## Au4Cu2Zn3 (C2/m)
r2SCAN+SOC results
unit cell volume (18 atoms): 268.4 Å³

## KBaP (F-43m)
DFT (r2SCAN) results
conventional cell volume (Z = 4): 445.8 Å³

## Cd4As2Br3 (Pa-3)
r2SCAN0 results
unit cell volume (Z = 8): 2062 Å³

## C5FeS5 (C2/c)
rVV10 results
cell volume (Z = 4): 977.2 Å³

## UCo2 (Fd-3m)
MACE-MPA-0 (machine-learned potential) results
conventional cell volume: 332.9 Å³
number of atoms in the cell: 24

## BaZn2Al4Ga (Immm)
PET-MAD-S 1.6 (machine-learned potential) results
unit cell volume (16 atoms): 318.4 Å³
volume per atom: 19.90 Å³

## Cs4Ag2AsSb (Amm2)
MACE-MPA-0+D3(BJ) (machine-learned potential) results
cell volume: 607.9 Å³
number of formula units Z: 2
volume per atom: 38.00 Å³

## Hf2Zr3TiN6 (P3m1)
PET-OMAD-S (machine-learned potential) results
unit cell volume: 135.0 Å³
number of formula units Z: 1

## In2GaAlP4 (R3m)
PET-OMAD-S (machine-learned potential) results
cell volume (hexagonal axes): 547.0 Å³
number of atoms in the cell: 24

## BaSr3Pd4Ag2 (C2)
AM05 results
unit cell volume: 483.8 Å³
number of atoms in the cell: 20
volume per atom: 24.19 Å³

## Ta2W (I4/mmm)
r2SCAN+SOC results
cell volume: 103.4 Å³
number of atoms in the cell: 6

## Mg3ZnTe4 (Cm)
DFT-PBEsol results
volume of the conventional unit cell: 511.5 Å³
number of atoms in the cell: 16

## In3Ga2AlN6 (Pmm2)
DFT-PBEsol results
unit cell volume (Z = 1): 157.5 Å³
volume per atom: 13.13 Å³

## wurtzite indium antimonide (P6_3mc)
DFT-PBE results
cell volume V: 146.1 Å³
number of atoms in the cell: 4

## LaCe2Sn3Bi6 (C2/m)
PET-OMat-S (machine-learned potential) results
cell volume (24 atoms): 708.5 Å³

## Hg3Mg3Se4S2 (Cm)
MACE-MPA-0 (machine-learned potential) results
conventional cell volume (24 atoms): 666.3 Å³
volume per atom: 27.76 Å³